We ran PBEsol-1/2 on S 3p and Se 4p on trigonal Hf4Se7S in P3m1 (shells: S 3p Se 4p) and found that its difference between the direct and fundamental band gaps (PBEsol-1/2 on S 3p and Se 4p) is 0.10 eV.